## double perovskite Ca2CrMoO6
r2SCAN+U results
log moment slope with log volume: 0.32
hydrostatic bulk modulus: 183 GPa

## AsIrSb (P21/c), self-localized hole
r2SCAN results
remark: no self-trapped carrier was found
trapping energy: 0.00 eV

## CaCuO10Si4 (P4/ncc), evaluated at temperature T = 300 K
r2SCAN results
median speed (heat carriers along the best direction): 2.1 km/s

## HfPt4Sb4Ti2 (I-42m)
r2SCAN results
lattice constant a: 6.268 Å
lattice constant c: 12.27 Å